## tetragonal YOF (P4/nmm), C dopant on an O site, growth conditions giving the lowest defect formation energy
r2SCAN with HSE06 band edges results
formation energy E<sub>f</sub> of the defect with charge +4 for a Fermi level at the top of the valence band: -7.84 eV
formation energy E<sub>f</sub> of the defect with charge +3 for a Fermi level at the top of the valence band: -4.96 eV
formation energy E<sub>f</sub> of the defect with charge +2 for a Fermi level at the top of the valence band: -2.41 eV
formation energy E<sub>f</sub> of the defect with charge -1 for a Fermi level at the top of the valence band: 7.67 eV
formation energy E<sub>f</sub> of the defect with charge -2 for a Fermi level at the top of the valence band: 11.67 eV

## rhombohedral RhGeTe<sub>3</sub> (R-3), Se dopant on a Te site, growth conditions giving the lowest defect formation energy
r2SCAN+rVV10 with HSE06 band edges results
formation energy E<sub>f</sub> of the defect with charge 0 for a Fermi level at the top of the valence band: 0.27 eV
formation energy E<sub>f</sub> of the defect with charge -1 for a Fermi level at the top of the valence band: 1.31 eV
formation energy E<sub>f</sub> of the defect with charge -2 for a Fermi level at the top of the valence band: 2.43 eV

## cristobalite-like GeSe<sub>2</sub> (I-42d), Se on the Ge site, growth conditions giving the lowest defect formation energy
r2SCAN+rVV10 with HSE06 band edges results
formation energy E<sub>f</sub> of the defect with charge +2 for a Fermi level at the top of the valence band: 0.59 eV
formation energy E<sub>f</sub> of the defect with charge +1 for a Fermi level at the top of the valence band: 1.24 eV
formation energy E<sub>f</sub> of the defect with charge 0 for a Fermi level at the top of the valence band: 1.49 eV
formation energy E<sub>f</sub> of the defect with charge -1 for a Fermi level at the top of the valence band: 2.96 eV
formation energy E<sub>f</sub> of the defect with charge -2 for a Fermi level at the top of the valence band: 4.80 eV

## rock-salt PbTe (Fm-3m), interstitial Pb, in the growth that favours it most
r2SCAN+rVV10 with HSE06 band edges results
remark: further charges may be stable
formation energy E<sub>f</sub> of the defect with charge +4 for a Fermi level at the top of the valence band: 0.73 eV
formation energy E<sub>f</sub> of the defect with charge +3 for a Fermi level at the top of the valence band: 0.67 eV
formation energy E<sub>f</sub> of the defect with charge +2 for a Fermi level at the top of the valence band: 0.56 eV
formation energy E<sub>f</sub> of the defect with charge +1 for a Fermi level at the top of the valence band: 1.66 eV
formation energy E<sub>f</sub> of the defect with charge 0 for a Fermi level at the top of the valence band: 2.54 eV

## Ag2Al2TeSe3 (C2), Se on Te's site, in the growth that favours it most
r2SCAN+rVV10 with HSE06 band edges results
remark: Its formation energy is below zero at every Fermi level, so either the crystal takes up this defect in bulk, or a competing phase that would limit it isn't listed
formation energy E<sub>f</sub> of the defect with charge 0 for a Fermi level at the top of the valence band: -0.17 eV

## 2H delafossite YCuO<sub>2</sub>, vacancy on the Y sublattice, growth conditions giving the lowest defect formation energy
r2SCAN with HSE06 band edges results
remark: further charges may be stable
formation energy E<sub>f</sub> of the defect with charge -2 for a Fermi level at the top of the valence band: 6.29 eV
formation energy E<sub>f</sub> of the defect with charge -3 for a Fermi level at the top of the valence band: 7.89 eV

## orthorhombic zinc gallium oxide ZnGa<sub>2</sub>O<sub>4</sub> (Imma), Cl dopant on an O site, most favourable growth environment for this defect, position 8i, (x, y, z) = (0.24, 0.25, 1.0)
r2SCAN with HSE06 band edges results
remark: further charges may be stable
formation energy E<sub>f</sub> of the defect with charge 0 for a Fermi level at the top of the valence band: 2.87 eV

## tetragonal calcium aluminum telluride CaAl<sub>2</sub>Te<sub>4</sub> (P4/nbm), Al on the Ca site, growth conditions giving the lowest defect formation energy
r2SCAN+rVV10 with HSE06 band edges results
formation energy E<sub>f</sub> of the defect with charge +1 for a Fermi level at the top of the valence band: 0.90 eV
formation energy E<sub>f</sub> of the defect with charge 0 for a Fermi level at the top of the valence band: 1.69 eV
formation energy E<sub>f</sub> of the defect with charge -1 for a Fermi level at the top of the valence band: 2.69 eV

## wurtzite AlN, Co interstitial defect, growth conditions giving the lowest defect formation energy
r2SCAN with HSE06 band edges results
remark: further charges may be stable
formation energy E<sub>f</sub> of the defect with charge +3 for a Fermi level at the top of the valence band: 0.09 eV
formation energy E<sub>f</sub> of the defect with charge +2 for a Fermi level at the top of the valence band: 0.85 eV
formation energy E<sub>f</sub> of the defect with charge +1 for a Fermi level at the top of the valence band: 2.27 eV
formation energy E<sub>f</sub> of the defect with charge 0 for a Fermi level at the top of the valence band: 6.43 eV
formation energy E<sub>f</sub> of the defect with charge -1 for a Fermi level at the top of the valence band: 11.09 eV
formation energy E<sub>f</sub> of the defect with charge -2 for a Fermi level at the top of the valence band: 17.17 eV

## hexagonal barium telluride BaTe (P6<sub>3</sub>/mmc), Ba self-interstitial, growth conditions giving the lowest defect formation energy
r2SCAN+rVV10 with HSE06 band edges results
formation energy E<sub>f</sub> of the defect with charge +2 for a Fermi level at the top of the valence band: -0.75 eV

## Ag2ZnSiS4 (Pc), S vacancy, site 2a at 0.82 0.34 0.72, in the growth that favours it most
r2SCAN with HSE06 band edges results
remark: further charges may be stable
formation energy E<sub>f</sub> of the defect with charge +2 for a Fermi level at the top of the valence band: 0.11 eV
formation energy E<sub>f</sub> of the defect with charge +1 for a Fermi level at the top of the valence band: 1.40 eV
formation energy E<sub>f</sub> of the defect with charge 0 for a Fermi level at the top of the valence band: 1.94 eV

## monoclinic calcium phosphide Ca<sub>5</sub>P<sub>8</sub> (C2/m), vacancy on the P sublattice, most favourable growth environment for this defect, position 4i, (x, y, z) = (0.45, 0, 0.34)
r2SCAN with HSE06 band edges results
formation energy E<sub>f</sub> of the defect with charge +3 for a Fermi level at the top of the valence band: 0.60 eV
formation energy E<sub>f</sub> of the defect with charge +2 for a Fermi level at the top of the valence band: 0.10 eV
formation energy E<sub>f</sub> of the defect with charge +1 for a Fermi level at the top of the valence band: 0.07 eV
formation energy E<sub>f</sub> of the defect with charge 0 for a Fermi level at the top of the valence band: 1.92 eV
formation energy E<sub>f</sub> of the defect with charge -1 for a Fermi level at the top of the valence band: 4.00 eV

## tetragonal cadmium zinc selenide CdZn<sub>3</sub>Se<sub>4</sub> (P-4m2), Li dopant on a Cd site, growth conditions giving the lowest defect formation energy
r2SCAN+rVV10 with HSE06 band edges results
formation energy E<sub>f</sub> of the defect with charge +1 for a Fermi level at the top of the valence band: 1.26 eV
formation energy E<sub>f</sub> of the defect with charge 0 for a Fermi level at the top of the valence band: 0.89 eV
formation energy E<sub>f</sub> of the defect with charge -1 for a Fermi level at the top of the valence band: 0.99 eV

## rutile SnO<sub>2</sub> (P4<sub>2</sub>/mnm), Mg dopant on a Sn site, growth conditions giving the lowest defect formation energy
r2SCAN with HSE06 band edges results
formation energy E<sub>f</sub> of the defect with charge -1 for a Fermi level at the top of the valence band: 4.74 eV
formation energy E<sub>f</sub> of the defect with charge -2 for a Fermi level at the top of the valence band: 6.29 eV

## MgTe (F-43m), Sb on Te's site, in the growth that favours it most
r2SCAN+rVV10 with HSE06 band edges results
formation energy E<sub>f</sub> of the defect with charge +2 for a Fermi level at the top of the valence band: 0.64 eV
formation energy E<sub>f</sub> of the defect with charge +1 for a Fermi level at the top of the valence band: 0.70 eV
formation energy E<sub>f</sub> of the defect with charge 0 for a Fermi level at the top of the valence band: 1.27 eV
formation energy E<sub>f</sub> of the defect with charge -1 for a Fermi level at the top of the valence band: 2.54 eV

## monoclinic bismuth titanium oxide Bi<sub>2</sub>Ti<sub>4</sub>O<sub>11</sub> (C2/c), Al dopant on a Ti site, Wyckoff position 8f (0.15, 0.26, 0.02), at the chemical potential limit most favorable to the defect
r2SCAN with HSE06 band edges results
formation energy E<sub>f</sub> of the defect with charge -1 for a Fermi level at the top of the valence band: 2.08 eV

## triclinic strontium hafnium tin oxide Sr<sub>4</sub>Hf<sub>3</sub>SnO<sub>12</sub> (P-1), vacancy on the Sn sublattice, growth conditions giving the lowest defect formation energy
r2SCAN with HSE06 band edges results
formation energy E<sub>f</sub> of the defect with charge +3 for a Fermi level at the top of the valence band: 2.75 eV
formation energy E<sub>f</sub> of the defect with charge 0 for a Fermi level at the top of the valence band: 6.74 eV
formation energy E<sub>f</sub> of the defect with charge -1 for a Fermi level at the top of the valence band: 8.66 eV
formation energy E<sub>f</sub> of the defect with charge -2 for a Fermi level at the top of the valence band: 10.71 eV
formation energy E<sub>f</sub> of the defect with charge -3 for a Fermi level at the top of the valence band: 11.71 eV

## Ba2CaC6O6N6 (R-3), O on N's site, in equilibrium with the phases into which the crystal would decompose
r2SCAN with HSE06 band edges results
formation energy E<sub>f</sub> of the defect with charge 0 for a Fermi level at the top of the valence band: 3.13 eV
formation energy E<sub>f</sub> of the defect with charge -1 for a Fermi level at the top of the valence band: 7.31 eV

## rhombohedral barium lutetium oxide Ba<sub>3</sub>Lu<sub>4</sub>O<sub>9</sub> (R3), H interstitial defect, growth conditions giving the lowest defect formation energy
r2SCAN with HSE06 band edges results
formation energy E<sub>f</sub> of the defect with charge +1 for a Fermi level at the top of the valence band: -1.54 eV
formation energy E<sub>f</sub> of the defect with charge -1 for a Fermi level at the top of the valence band: 4.38 eV

## monoclinic Cu<sub>2</sub>CdSnTeSe<sub>3</sub> (Cm), Li dopant on a Cd site, growth conditions giving the lowest defect formation energy
r2SCAN+rVV10 with HSE06 band edges results
remark: further charges may be stable
formation energy E<sub>f</sub> of the defect with charge -1 for a Fermi level at the top of the valence band: 0.58 eV

## orthorhombic LaPS (Pnma), vacancy on the La sublattice, Wyckoff position 4c at (0.48, 0.25, 0.85), growth conditions giving the defect its lowest formation energy
r2SCAN with HSE06 band edges results
remark: further charges may be stable
formation energy E<sub>f</sub> of the defect with charge -1 for a Fermi level at the top of the valence band: 2.83 eV
formation energy E<sub>f</sub> of the defect with charge -2 for a Fermi level at the top of the valence band: 3.56 eV
formation energy E<sub>f</sub> of the defect with charge -3 for a Fermi level at the top of the valence band: 4.51 eV

## rhombohedral Bi<sub>2</sub>Te<sub>3</sub>, I dopant on a Te site, Wyckoff position 6c at (0, 0, 0.21), growth conditions giving the defect its lowest formation energy
r2SCAN+rVV10 with HSE06 band edges results
remark: further charges may be stable
formation energy E<sub>f</sub> of the defect with charge +1 for a Fermi level at the top of the valence band: -0.01 eV
formation energy E<sub>f</sub> of the defect with charge 0 for a Fermi level at the top of the valence band: 0.84 eV

## Cu2CdSnSe2S2 (C2), Dy on Cd's site, in the growth that favours it most
r2SCAN with HSE06 band edges results
formation energy E<sub>f</sub> of the defect with charge +1 for a Fermi level at the top of the valence band: 0.68 eV
formation energy E<sub>f</sub> of the defect with charge 0 for a Fermi level at the top of the valence band: 1.53 eV
formation energy E<sub>f</sub> of the defect with charge -1 for a Fermi level at the top of the valence band: 3.13 eV

## rhombohedral scandium iodide ScI<sub>3</sub> (R-3), vacancy on the I sublattice, growth conditions giving the lowest defect formation energy
r2SCAN+rVV10 with HSE06 band edges results
formation energy E<sub>f</sub> of the defect with charge +1 for a Fermi level at the top of the valence band: -1.21 eV
formation energy E<sub>f</sub> of the defect with charge 0 for a Fermi level at the top of the valence band: 1.09 eV
formation energy E<sub>f</sub> of the defect with charge -1 for a Fermi level at the top of the valence band: 3.73 eV

## GeSiS3 (P21/c), interstitial Si, in the growth that favours it most
r2SCAN+rVV10 with HSE06 band edges results
formation energy E<sub>f</sub> of the defect with charge -2 for a Fermi level at the top of the valence band: 7.54 eV

## tetragonal Ga<sub>2</sub>GeSe (I-42d), Se on the Ge site, growth conditions giving the lowest defect formation energy
r2SCAN with HSE06 band edges results
remark: further charges may be stable
formation energy E<sub>f</sub> of the defect with charge +2 for a Fermi level at the top of the valence band: -0.33 eV
formation energy E<sub>f</sub> of the defect with charge +1 for a Fermi level at the top of the valence band: 0.85 eV
formation energy E<sub>f</sub> of the defect with charge 0 for a Fermi level at the top of the valence band: 2.05 eV

## triclinic hafnium titanium oxide HfTiO<sub>4</sub> (P-1), vacancy on the Hf sublattice, growth conditions giving the lowest defect formation energy
r2SCAN with HSE06 band edges results
formation energy E<sub>f</sub> of the defect with charge -3 for a Fermi level at the top of the valence band: 12.20 eV
formation energy E<sub>f</sub> of the defect with charge -4 for a Fermi level at the top of the valence band: 13.63 eV

## wurtzstannite Cu<sub>2</sub>HgGeS<sub>4</sub>, La dopant on a Hg site, growth conditions giving the lowest defect formation energy
r2SCAN with HSE06 band edges results
formation energy E<sub>f</sub> of the defect with charge +1 for a Fermi level at the top of the valence band: 0.78 eV
formation energy E<sub>f</sub> of the defect with charge 0 for a Fermi level at the top of the valence band: 1.96 eV
formation energy E<sub>f</sub> of the defect with charge -1 for a Fermi level at the top of the valence band: 3.77 eV

## rhombohedral tin oxide Sn<sub>2</sub>O<sub>3</sub> (R-3), S dopant on an O site, growth conditions giving the lowest defect formation energy
r2SCAN+rVV10 with HSE06 band edges results
formation energy E<sub>f</sub> of the defect with charge 0 for a Fermi level at the top of the valence band: 0.57 eV
formation energy E<sub>f</sub> of the defect with charge -1 for a Fermi level at the top of the valence band: 3.61 eV
formation energy E<sub>f</sub> of the defect with charge -2 for a Fermi level at the top of the valence band: 5.71 eV
formation energy E<sub>f</sub> of the defect with charge -3 for a Fermi level at the top of the valence band: 9.04 eV
formation energy E<sub>f</sub> of the defect with charge -4 for a Fermi level at the top of the valence band: 12.43 eV

## zinc-blende GaAs (F-43m), Ti on Ga's site, in the growth that favours it most
r2SCAN with HSE06 band edges results
formation energy E<sub>f</sub> of the defect with charge +1 for a Fermi level at the top of the valence band: 1.18 eV
formation energy E<sub>f</sub> of the defect with charge 0 for a Fermi level at the top of the valence band: 1.73 eV
formation energy E<sub>f</sub> of the defect with charge -1 for a Fermi level at the top of the valence band: 2.90 eV

## triclinic yttrium copper oxide Y<sub>3</sub>CuO<sub>6</sub> (P-1), Mg dopant on an Y site, 2i site at (0.39, 0.47, 0.73), in equilibrium with the host's decomposition products
r2SCAN with HSE06 band edges results
remark: further charges may be stable
formation energy E<sub>f</sub> of the defect with charge +1 for a Fermi level at the top of the valence band: 0.29 eV
formation energy E<sub>f</sub> of the defect with charge 0 for a Fermi level at the top of the valence band: 1.45 eV
formation energy E<sub>f</sub> of the defect with charge -1 for a Fermi level at the top of the valence band: 2.52 eV

## CsScMo2O8 (P-3m1), Tb on Sc's site, in the growth that favours it most
r2SCAN with HSE06 band edges results
formation energy E<sub>f</sub> of the defect with charge 0 for a Fermi level at the top of the valence band: 0.42 eV